First-principles data

crystal; symmetry; theory; result
Y4InGaO; Cmcm; r2SCAN meta-GGA; "nearest neighbours (Y–O) 2.30 Å; nearest neighbours (Y–Ga) 3.01 Å; nearest neighbours (Y–In) 3.14 Å"
intermetallic CrIr2Zn; P4/mmm, tetragonal; r2SCAN meta-GGA; "nearest neighbours (Cr–Ir) 2.62 Å; nearest neighbours (Ir–Zn) 2.67 Å"
CaBiTi(PO4)3; R3c, rhombohedral; r2SCAN meta-GGA; "nearest neighbours (P–O) 1.51 Å; nearest neighbours (Ti–O) 1.93 Å; nearest neighbours (Bi–O) 2.26 Å; nearest neighbours (Ca–O) 2.37 Å"
intermetallic YCo2NiGa4; R-3m, rhombohedral; r2SCAN meta-GGA; "nearest neighbours (Co–Ga) 2.45 Å; nearest neighbours (Ni–Ga) 2.45 Å; nearest neighbours (Y–Ga) 2.96 Å"
Cu2FeGeS4; I-4, tetragonal; r2SCAN meta-GGA; "nearest neighbours (Ge–S) 2.26 Å; nearest neighbours (Cu–S) 2.29 Å; nearest neighbours (Fe–S) 2.31 Å"
CaCuSF; P4/nmm, tetragonal; r2SCAN meta-GGA; "nearest neighbours (Ca–F) 2.32 Å; nearest neighbours (Cu–S) 2.40 Å"
Y2Ru5Ga9; I4/mmm; r2SCAN meta-GGA; "nearest neighbours (Ru–Ga) 2.41 Å; nearest neighbours (Y–Ga) 2.97 Å"
copper indium tin sulfide (Cu2InSnS4); I-42m, tetragonal; r2SCAN meta-GGA; "nearest neighbours (Cu–S) 2.32 Å; nearest neighbours (In–S) 2.49 Å; nearest neighbours (Sn–S) 2.61 Å"